Compound & Symmetry & Functional & Remark & Result \\
\hline
GaIn$_{2}$Sc$_{2}$N$_{5}$ & R$\bar{3}$m & r2SCAN & - & cell volume per atom 11.5 Å³ per atom \\
V$_{6}$O$_{5}$F$_{19}$ & Cm & the RPA on the spins' coupling (on r2SCAN+U's orbitals) & too small to rank the orders & RPA energy difference ΔE = E(AFM) − E(FM) -1 meV per magnetic atom \\